Computed values

formula  symmetry  method  result
Sc2Fe3Si5  P4/mnc  r2SCAN  volume of the conventional unit cell (40 atoms) 534.0 Å³
LiOH  P4/nmm, No. 129  PBE+D3(BJ)  unit cell volume 49.96 Å³; number of formula units Z 2
PbCaSr₂Te₄  P2/m, No. 10  PET-OMAD-S (machine-learned potential)  cell volume V (8 atoms) 274.7 Å³
In₂SrO₄  P2₁/m, No. 11  AM05  cell volume (14 atoms) 209.7 Å³
sillimanite (Al₂SiO₅)  Pnma, No. 62  MACE-MPA-0 (machine-learned potential)  unit cell volume (32 atoms) 343.5 Å³
GaCuO₃  R3̄m, No. 166  r2SCAN  volume of the conventional unit cell (hexagonal axes) 303.6 Å³; number of atoms in the cell 30
SnCdTlKTe₄  I222, No. 23  PBEsol  unit cell volume 511.0 Å³; number of formula units Z 2; volume per atom 31.94 Å³
Bi₂Ca₂SrBaS  Fmm2, No. 42  r2SCAN  unit-cell volume 990.2 Å³; number of atoms in the cell 28
ordered Bi₂S₀.₅Se₂.₅  Cm, No. 8  PET-MAD-S 1.6+D3(BJ) (machine-learned potential)  unit-cell volume (20 atoms) 567.1 Å³
B20-type MnGe  -  PBEsol  unit cell volume (Z = 4) 102.5 Å³
AlGaO₃  Cmc2₁, No. 36  r2SCAN+D3(BJ)  unit-cell volume (Z = 4) 195.6 Å³; volume per atom 9.778 Å³
Sc2Ti2O7  C2/m  PBEsol  cell volume V (Z = 2) 286.1 Å³
Fe₅Ti  F4̄3m, No. 216  EAM (force field)  unit cell volume (24 atoms) 306.9 Å³
TmTlTe₂  R3̄m, No. 166  PBE  cell volume (hexagonal axes) 414.5 Å³; number of atoms in the cell 12; volume per atom 34.54 Å³
cubic SrTiO3  Pm-3m  PBEsol  cell volume V (5 atoms) 58.91 Å³; volume per atom 11.78 Å³
Cu₂YbSi₂  I4/mmm, No. 139  r2SCAN  unit cell volume (Z = 2) 155.0 Å³
S  P3₂21, No. 154  PET-OMAD-S+D3(BJ) (machine-learned potential)  volume of the unit cell (9 atoms) 187.2 Å³; volume per atom 20.80 Å³
NbTiO₄  Pmn2₁, No. 31  PBE  conventional cell volume 135.9 Å³; number of formula units Z 2; volume per atom 11.33 Å³
Cu3Au-type Cu₃Pt  -  PBEsol  cell volume (4 atoms) 49.29 Å³
RhHg₃Se₂F₅  C2/m, No. 12  r2SCAN+D4  conventional cell volume 379.1 Å³; number of formula units Z 2
AlAgRb₂Cl₆  Fm3̄m, No. 225  PBEsol  cell volume V 996.7 Å³; number of formula units Z 4
Y2ScN2  Cm  PET-OMat-S (machine-learned potential)  unit cell volume 341.0 Å³; number of formula units Z 4; volume per atom 17.05 Å³
CuGaO2  Pna21  PBEsol  volume of the unit cell 186.6 Å³; number of atoms in the cell 16
ordered Cd₀.₇₅Zn₀.₂₅Te  P4̄3m, No. 215  PBEsol+U  cell volume (8 atoms) 261.8 Å³
ZrSiO₄  Cmmm, No. 65  MACE-MPA-0 (machine-learned potential)  volume of the unit cell (Z = 2) 126.6 Å³
RuMgLaBaO₆  F4̄3m, No. 216  r2SCAN  cell volume V (Z = 4) 503.2 Å³
InAlO₃  R3c, No. 161  PBE  volume of the unit cell (hexagonal axes, 30 atoms) 316.4 Å³
Pd₂Ba₃S  Cmmm, No. 65  r2SCAN  unit cell volume 387.1 Å³; number of atoms in the cell 12; volume per atom 32.26 Å³
Rb2CuTaSe4  Fddd  PBEsol  cell volume (Z = 8) 1926 Å³; volume per atom 30.09 Å³
WRu11  R32  GFN1-xTB (tight binding)  volume of the unit cell (hexagonal axes, 36 atoms) 515.2 Å³; volume per atom 14.31 Å³
IrCsS₂  R3m, No. 160  r2SCAN  conventional cell volume (hexagonal axes) 271.8 Å³; number of atoms in the cell 12; volume per atom 22.65 Å³
Sn₅Si₂C  P3m1, No. 156  optB86b-vdW  conventional cell volume (Z = 1) 212.3 Å³; volume per atom 26.53 Å³